compound & space group & case & functional & remark & result \\
\hline
Co2AlGe & No. 225 & neutral Al-on-Co antisite, simulation box of 32 atoms & HSE06 & doubtful & net spin magnetization integrated over the cell 13.24 μB \\
SrV3O7 & No. 59 & Bi at the vanadium position (9-fold site), substitution level 1/12 & EV93 & - & net spin magnetization integrated over the cell 10 μB; highest spin magnetic moment among all atomic sites 0.997 μB \\
WAlO4 & No. 12 & Ge at the Al position, substitution level 1/6 & r2SCAN & doubtful: two programs disagree under PBEsol & net spin magnetization integrated over the cell 1 μB \\
PtCl2Br2 & No. 2 & Te at the Br position, substitution level 1/14 & LDA & - & net spin magnetization integrated over the cell 0.998 μB; highest spin magnetic moment among all atomic sites 0.341 μB \\
P4N3Cl11 & No. 146 & O at the N position, substitution level 1/6 & PBEsol+D3 & - & net spin magnetization integrated over the cell 1 μB; highest spin magnetic moment among all atomic sites 0.335 μB \\
InAl6N7 & No. 44 & Mg at the Al position (site 2 of 3), 16.7% Mg doping & PBEsol+SOC & doubtful: the moment doesn't fit the electron count, so bands are partly filled on this k-mesh & net spin magnetization integrated over the cell 0.823 μB; highest spin magnetic moment among all atomic sites 0.277 μB; max. abs. orbital moment on a single atom 0.001 μB \\
LiAgCl2 & I-42d & neutral Cl vacancy, 32-atom cell & PBEsol & - & net spin magnetization integrated over the cell 1 μB; highest spin magnetic moment among all atomic sites 0.122 μB \\
HNiOCl & Cm & Pd substituting for Ni, 1 in 9 & LDA+U & - & net spin magnetization integrated over the cell 14 μB; highest spin magnetic moment among all atomic sites 1.676 μB \\
Bi2GeO5 & No. 8 & N at the O position (site 3 of 4), substitution level 1/20 & LDA & - & net spin magnetization integrated over the cell 1 μB; highest spin magnetic moment among all atomic sites 0.604 μB \\
MgVO3 & Cmcm & Zn substituting for V, 25% Zn & BEEF-vdW & - & net spin magnetization integrated over the cell 1 μB; highest spin magnetic moment among all atomic sites 0.905 μB \\
TiSi4C5 & Cm & P substituting for Si (site 4 of 4), 1 in 12 & r2SCAN & doubtful: the moment doesn't fit the electron count, so bands are partly filled on this k-mesh & net spin magnetization integrated over the cell 0.534 μB; highest spin magnetic moment among all atomic sites 0.109 μB \\
NaLiBe2P2 & No. 164 & Al at the Be position, substitution level 1/8 & HSE12 & doubtful & net spin magnetization integrated over the cell 0.000 μB; highest spin magnetic moment among all atomic sites 0.000 μB \\
NpAs2 & No. 129 & neutral vacant Np site, simulation box of 24 atoms & PBEsol+SOC & doubtful & net spin magnetization integrated over the cell 14.9 μB \\
Ba3ZrTi2O9 & No. 164 & neutral F interstitial, simulation box of 30 atoms & optB86b-vdW & - & net spin magnetization integrated over the cell 0.995 μB; highest spin magnetic moment among all atomic sites 0.211 μB \\
Sr2Sb & No. 139 & Sn at the Sb position, substitution level 1/10 & N12 & - & net spin magnetization integrated over the cell 0.999 μB; highest spin magnetic moment among all atomic sites 0.015 μB \\
Cd5Hg3Se2Te6 & No. 25 & Sb at the Te position (site 2 of 4), substitution level 1/12 & LDA & doubtful & net spin magnetization integrated over the cell 0.111 μB; highest spin magnetic moment among all atomic sites 0.033 μB \\
La2Ni2O5 & No. 15 & P at the O position (4-fold site), substitution level 1/20 & HSE06 & - & net spin magnetization integrated over the cell 1 μB; highest spin magnetic moment among all atomic sites 0.265 μB \\
LaYO3 & No. 74 & Ca at the La position, substitution level 1/6 & PBEsol & doubtful: the moment doesn't fit the electron count, so bands are partly filled on this k-mesh & net spin magnetization integrated over the cell 0.768 μB; highest spin magnetic moment among all atomic sites 0.228 μB \\
cubic ZrV2O7 & No. 205 & In at the Zr position, substitution level 1/4 & r2SCAN & - & net spin magnetization integrated over the cell 1 μB; highest spin magnetic moment among all atomic sites 0.065 μB \\
SrLaAgSTe2 & Cmcm & Bi substituting for Te, 1 in 12 & mBEEF & doubtful & net spin magnetization integrated over the cell 0.997 μB; highest spin magnetic moment among all atomic sites 0.235 μB \\
ordered Mg0.5Zn0.5Se & No. 8 & neutral vacant Zn site (site 3 of 3), simulation box of 24 atoms & PBEsol & doubtful: it relaxed to a cell whose proportions differ from the given one's by over 8% & net spin magnetization integrated over the cell 1.444 μB; highest spin magnetic moment among all atomic sites 0.214 μB \\
Na2ZrF6 & P-31m & neutral Na vacancy, 27-atom cell & PBEsol & - & net spin magnetization integrated over the cell 1 μB; highest spin magnetic moment among all atomic sites 0.160 μB \\
Cs2Pd2CoS4 & Fmmm & neutral Co vacancy, 36-atom cell & r2SCAN & - & net spin magnetization integrated over the cell 5 μB; highest spin magnetic moment among all atomic sites 1.699 μB \\
double perovskite Sr2AlTaO6 & Fm-3m & Pd substituting for Al, 1 in 4 & PBEsol & doubtful & net spin magnetization integrated over the cell 0.407 μB; highest spin magnetic moment among all atomic sites 0.246 μB \\